First-principles data

We ran r²SCAN on rhombohedral Zr2PTe (space group R3m, rhombohedral) and found that its unit cell volume (hexagonal axes) is 258.6 Å³ and its number of atoms in the cell is 12.
We ran rVV10 on antifluorite Rb2S (space group Fm-3m) and found that its volume of the conventional unit cell is 464.5 Å³ and its number of formula units Z is 4.
When tetragonal YGaAl2N4 (space group P-42m, tetragonal) is calculated with r²SCAN, the unit-cell volume is 99.96 Å³ and the number of atoms in the cell is 8.
We ran r²SCAN on monoclinic Pd2PtAu8 (space group C2/m, monoclinic) and found that its conventional cell volume (22 atoms) is 369.2 Å³.
When hexagonal Hf5Sn4 (space group P63/mcm, hexagonal) is calculated with r²SCAN+rVV10, the cell volume V is 383.9 Å³, the number of atoms in the cell is 18 and the volume per atom is 21.33 Å³.
When rhombohedral Na3H6TaO7 (space group R3, rhombohedral) is calculated with GGA-PBE, the volume of the conventional unit cell (hexagonal axes) is 526.5 Å³ and the number of formula units Z is 3.
When MoNbAl6 (space group Cmmm) is calculated with GGA-PBEsol, the unit-cell volume is 243.7 Å³ and the number of atoms in the cell is 16.
We ran r²SCAN on orthorhombic VFe2B4 (space group Immm, orthorhombic) and found that its conventional cell volume is 111.6 Å³ and its number of atoms in the cell is 14.
We ran MACE-MPA-0 (machine-learned potential) on trigonal In2GaAlO4 (space group P-3m1, trigonal) and found that its unit cell volume is 103.8 Å³, its number of formula units Z is 1 and its volume per atom is 12.97 Å³.
When tetragonal Ta2HfW5 (space group P-4m2, tetragonal) is calculated with GGA-PBEsol, the cell volume is 132.2 Å³ and the number of atoms in the cell is 8.
We ran vdW-DF2 on rhombohedral ZnGa4P4S (space group R3m, rhombohedral) and found that its volume of the unit cell (hexagonal axes, 30 atoms) is 666.7 Å³ and its volume per atom is 22.22 Å³.
When tetragonal SrLaBi2S4F2 (space group P4mm, tetragonal) is calculated with r²SCAN, the unit-cell volume is 223.0 Å³ and the number of formula units Z is 1.
We ran r²SCAN+rVV10 on TiHfSe4 (space group P-3m1) and found that its unit cell volume is 142.3 Å³ and its number of formula units Z is 1.
When monoclinic CaSb2 (calcium diantimonide) (space group C2/m, monoclinic) is calculated with r²SCAN+rVV10, the cell volume is 368.5 Å³ and the number of formula units Z is 4.
We ran r²SCAN on hexagonal CoCu3 (space group P-6m2, hexagonal) and found that its cell volume (Z = 1) is 45.32 Å³.
We ran HSE on monoclinic RuCo2Ni2 (space group C2/m, monoclinic) (remark: doubtful: the cell isn't fully relaxed) and found that its cell volume (10 atoms) is 124.2 Å³.